vdW-DF2 run on In₃GaSb₄ (P4̄m2) finished: unit cell volume = 306.3 Å³, number of formula units Z = 1
r2SCAN run on Co2Cu2In2BiSb (P1) finished: unit cell volume (Z = 1) = 137.5 Å³
rVV10 run on NaInSe₂ (R3̄m) finished: unit cell volume (hexagonal axes, 12 atoms) = 300.5 Å³
r2SCAN run on Cu₃InO₆ (C2/m) finished: unit cell volume (140 atoms) = 1592 Å³
r2SCAN+U run on MnFeSc₂O₆ (Ibca) finished: unit cell volume (80 atoms) = 903.2 Å³
r2SCAN+U run on ordered Ga₀.₅Al₁.₅O₃ (P321) finished: unit cell volume = 353.2 Å³, number of atoms in the cell = 40
r2SCAN+SOC run on Nb₄W₃Mo₂ (P3̄m1) finished: unit cell volume (9 atoms) = 150.0 Å³, volume per atom = 16.67 Å³
revPBE+D3 run on green phase BaSm₂CuO₅ finished: unit cell volume = 520.6 Å³, number of atoms in the cell = 36
PBE run on AgBaGaF₆ (P312) finished: unit cell volume = 160.1 Å³, number of atoms in the cell = 9
r2SCAN run on Sr₂H₂O₂ClBr (P3m1) finished: unit cell volume (Z = 1) = 154.9 Å³
AM05 run on SrScPt₂Zn (F222) finished: unit cell volume (20 atoms) = 413.4 Å³, volume per atom = 20.67 Å³
HSE06 run on ordered AgInS₀.₅Te₀.₅Se (C2) finished: unit cell volume (16 atoms) = 459.5 Å³
HSE06 run on ordered BeSn₀.₅Si₀.₅As₂ (I4̄) finished: unit cell volume = 326.3 Å³, number of atoms in the cell = 16, volume per atom = 20.39 Å³
r2SCAN+D3(BJ) run on α-quartz germanium dioxide finished: unit cell volume (9 atoms) = 119.8 Å³
PBEsol run on 9R lithium (R3̄m) finished: unit cell volume (hexagonal axes) = 182.4 Å³, number of atoms in the cell = 9
r2SCAN run on RbCuPdSe5 (P21/m) finished: unit cell volume (Z = 2) = 414.9 Å³